| formula | symmetry | method | V/N [Å3/atom] |
|---|---|---|---|
| La2PtO2 | P-3m1 | r²SCAN | 20.2 |